Computed values

Mg₂YAg (No. 44) by DFT-HSE06 => unit cell volume (8 atoms) 180.0 Å³
CuMg₂InSe₄ (No. 31) by DFT-HSE06 => volume of the unit cell 411.2 Å³, number of atoms in the cell 16